With r²SCAN, we obtain for Ga3RhMg4 (space group No. 25) an elastic shear modulus of 31 GPa and a Young's modulus (Y) of 81 GPa.
With r²SCAN, we obtain for RhNiCr2 (space group No. 123) an elastic shear modulus of 106 GPa, a Young's modulus (Y) of 264 GPa, a ν of 0.24, a crystal density of 8.75 g/cc, a bulk modulus of elasticity of 169 GPa and an elastic anisotropy index Aᵁ of 0.98.
With r2SCAN+rVV10, we obtain for MgIn2Te4 (space group R-3m) an elastic shear modulus of 13.3 GPa, a Young's modulus (Y) of 34.3 GPa, a ν of 0.29, a crystal density of 5.31 g/cc, a bulk modulus of elasticity of 26.8 GPa and an elastic anisotropy index Aᵁ of 0.70. Measurements on MgIn2Te4 (β-Cu2HgI4 type, I-42m) find a density of 5.39 g/cm³.
With r²SCAN, we obtain for SnAlZr6 (space group No. 187) an elastic shear modulus of 31.7 GPa, a Young's modulus (Y) of 86.4 GPa, a ν of 0.36, a crystal density of 6.62 g/cc, a bulk modulus of elasticity of 104 GPa and an elastic anisotropy index Aᵁ of 2.4.
Calculations on Sc2GeTe4 (space group No. 12) with r2SCAN+rVV10 yield an elastic shear modulus of 25.0 GPa, a Young's modulus (Y) of 62.8 GPa, a ν of 0.26, a crystal density of 5.42 g/cc, a bulk modulus of elasticity of 42.8 GPa and an elastic anisotropy index Aᵁ of 0.09.
Calculations on ordered Ba0.5Sr0.5Cu2Si (space group No. 187) with r²SCAN yield an elastic shear modulus of 30.4 GPa, a Young's modulus (Y) of 79.2 GPa, a ν of 0.30, a crystal density of 5.45 g/cc, a bulk modulus of elasticity of 64.7 GPa and an elastic anisotropy index Aᵁ of 3.6.
With r²SCAN, we obtain for CuGaSn (space group R-3m) an elastic shear modulus of 23.5 GPa, a Young's modulus (Y) of 64.1 GPa, a ν of 0.37, a crystal density of 7.36 g/cc, a bulk modulus of elasticity of 79.3 GPa and an elastic anisotropy index Aᵁ of 0.03.
Calculations on Ba5Ge3 (space group P4/ncc) with r²SCAN yield an elastic shear modulus of 14.7 GPa, a Young's modulus (Y) of 37.0 GPa, a ν of 0.26, a crystal density of 4.91 g/cc, a bulk modulus of elasticity of 25.4 GPa and an elastic anisotropy index Aᵁ of 0.17.
With r²SCAN, we obtain for Mn12Ge5 (space group I4/m) an elastic shear modulus of 44 GPa and a Young's modulus (Y) of 110 GPa.
With r²SCAN, we obtain for Bi2MoTi5 (space group No. 139) an elastic shear modulus of 61.0 GPa, a Young's modulus (Y) of 158 GPa, a ν of 0.29, a crystal density of 8.52 g/cc, a bulk modulus of elasticity of 125 GPa and an elastic anisotropy index Aᵁ of 0.11.
With r²SCAN, we obtain for Ca6SeS5 (space group C2/m) an elastic shear modulus of 41.8 GPa, a Young's modulus (Y) of 102 GPa, a ν of 0.22, a crystal density of 2.81 g/cc, a bulk modulus of elasticity of 59.6 GPa and an elastic anisotropy index Aᵁ of 0.24.
With r²SCAN, we obtain for Ni2Zr4S (space group No. 12) an elastic shear modulus of 51.2 GPa, a Young's modulus (Y) of 136 GPa, a ν of 0.33, a crystal density of 6.66 g/cc, a bulk modulus of elasticity of 131 GPa and an elastic anisotropy index Aᵁ of 0.65.
Calculations on LuFeC (space group P42/mmc) with r²SCAN yield an elastic shear modulus of 68 GPa and a Young's modulus (Y) of 172 GPa.
Calculations on Rh4Si3P (space group No. 6) with r²SCAN yield an elastic shear modulus of 103 GPa, a Young's modulus (Y) of 264 GPa, a ν of 0.28, a crystal density of 7.91 g/cc, a bulk modulus of elasticity of 201 GPa and an elastic anisotropy index Aᵁ of 0.38.
Calculations on Sn2Ti4C (space group No. 139) with r²SCAN yield an elastic shear modulus of 58.8 GPa, a Young's modulus (Y) of 151 GPa, a ν of 0.29, a crystal density of 6.02 g/cc, a bulk modulus of elasticity of 119 GPa and an elastic anisotropy index Aᵁ of 2.1.
Calculations on Zn2IrNi (space group No. 225) with r²SCAN yield an elastic shear modulus of 68.8 GPa, a Young's modulus (Y) of 185 GPa, a ν of 0.35, a crystal density of 12.5 g/cc, a bulk modulus of elasticity of 200 GPa and an elastic anisotropy index Aᵁ of 2.2.
With r²SCAN, we obtain for NbMn2Pd9 (space group P4/mmm) an elastic shear modulus of 67.7 GPa, a Young's modulus (Y) of 180 GPa, a ν of 0.33, a crystal density of 10.7 g/cc, a bulk modulus of elasticity of 174 GPa and an elastic anisotropy index Aᵁ of 1.1.
Calculations on NiLa6Ge2S14 (space group No. 143) with r²SCAN yield an elastic shear modulus of 32.5 GPa, a Young's modulus (Y) of 83.2 GPa, a ν of 0.28, a crystal density of 4.56 g/cc, a bulk modulus of elasticity of 63.1 GPa and an elastic anisotropy index Aᵁ of 0.11. In experiments on NiLa6Ge2S14 (hexagonal, P63), the density is 4.626 g/cm³ (calculated from X-ray cell).
With r²SCAN, we obtain for BiCu3O6 (space group Cmmm) an elastic shear modulus of 61 GPa and a Young's modulus (Y) of 163 GPa.
With r²SCAN, we obtain for Ga2AuCa8 (space group No. 12) an elastic shear modulus of 17.3 GPa, a Young's modulus (Y) of 43.1 GPa, a ν of 0.25, a crystal density of 3.25 g/cc, a bulk modulus of elasticity of 27.7 GPa and an elastic anisotropy index Aᵁ of 0.78.
Calculations on Ta2Nb5W5 (space group C2/m) with r²SCAN yield an elastic shear modulus of 65.7 GPa, a Young's modulus (Y) of 180 GPa, a ν of 0.37, a crystal density of 14.2 g/cc, a bulk modulus of elasticity of 230 GPa and an elastic anisotropy index Aᵁ of 0.36.
With r2SCAN+rVV10, we obtain for MnRbSe2 (space group No. 119) an elastic shear modulus of 15.0 GPa, a Young's modulus (Y) of 39.1 GPa, a ν of 0.30, a crystal density of 4.47 g/cc, a bulk modulus of elasticity of 32.6 GPa and an elastic anisotropy index Aᵁ of 0.96.
Calculations on Y3Au4Ga2 (space group C2/m) with r²SCAN yield an elastic shear modulus of 41.3 GPa, a Young's modulus (Y) of 109 GPa, a ν of 0.32, a crystal density of 10.5 g/cc, a bulk modulus of elasticity of 94.9 GPa and an elastic anisotropy index Aᵁ of 0.36.
With r²SCAN, we obtain for Ni5Al6O14 (space group P2/m) an elastic shear modulus of 109 GPa and a Young's modulus (Y) of 278 GPa.